Computed values

Sc₃Ag₂Si₄ (C2/m) | GGA-PBEsol | electronic DOS in a window of about ±0.2 eV centered on the Fermi energy 0.350 states/eV per atom
TaCu (P4/mmm) | r²SCAN | electronic DOS in a window of about ±0.2 eV centered on the Fermi energy 0.824 states/eV per atom | energy relative to the CsCl-type phase -53.67 meV/atom
PtTe (R-3m), +2.4% uniaxial strain along [1-100] | r²SCAN+D3(BJ) | electronic DOS in a window of about ±0.2 eV centered on the Fermi energy 0.446 states/eV per atom | mean Fermi speed 8.241 10⁵ m/s | total energy per atom referenced to zero strain 3.411 meV/atom | stress along the uniaxial loading direction (positive for tension) 2.044 GPa
YRu₂Ga₂C (P4/mmm) | rMS-RPBEl | electronic DOS in a window of about ±0.2 eV centered on the Fermi energy 0.486 states/eV per atom
Rb₂InAuH₆ (I4/mmm) | LDA | electronic DOS in a window of about ±0.2 eV centered on the Fermi energy 0.140 states/eV per atom
TiMnCoGa (F4̄3m), under biaxial strain of -2.4% in the (001) plane, other dimensions fixed | GGA-PBEsol | electronic DOS in a window of about ±0.2 eV centered on the Fermi energy 1.023 states/eV per atom | mean Fermi speed 1.397 10⁵ m/s | degree of spin polarisation around EF -87.76 % | maximum local spin moment 0.852 Bohr magnetons | magnetocrystalline anisotropy energy (MAE, easy axis positive) -0.007 meV/atom | MAE per unit volume (positive for easy-axis anisotropy) -0.092 MJ/m³
Ba2CuP2 (Cmc21), +1.5% shear strain between [100] and [001] | optB88-vdW | electronic DOS in a window of about ±0.2 eV centered on the Fermi energy 0.615 states/eV per atom
Sr₃CuAg₂As₃ (R32) | r²SCAN+D4 | electronic DOS in a window of about ±0.2 eV centered on the Fermi energy 0.131 states/eV per atom
CrFe₂AuN (P4/mmm) | LDA | electronic DOS in a window of about ±0.2 eV centered on the Fermi energy 1.075 states/eV per atom | degree of spin polarisation around EF -33.85 % | maximum local spin moment 2.238 Bohr magnetons
WCuIrRh (I-4m2) | HSE | electronic DOS in a window of about ±0.2 eV centered on the Fermi energy 0.332 states/eV per atom | mean Fermi speed 7.216 10⁵ m/s
NbRu2Al3 (P4/mmm), +1.12% shear strain between [001] and [100] | HSE | electronic DOS in a window of about ±0.2 eV centered on the Fermi energy 0.328 states/eV per atom
Co3IrNi2 (P2/m) | optB88-vdW+SOC | electronic DOS in a window of about ±0.2 eV centered on the Fermi energy 1.269 states/eV per atom | maximum local spin moment 1.611 Bohr magnetons | largest magnitude of the atomic orbital moment μL 0.087 Bohr magnetons